{"compound": "Ca5Pt2", "space_group": "C2/c", "system": "element: Pt", "method": "r²SCAN", "specific surface energy of the easiest face in its most favourable termination [J m-2]": 0.53, "work function Φ for the most stable facet and termination [eV]": 2.71, "proportion of platinum on the lowest-energy crystal face as viewed from above [%]": 23}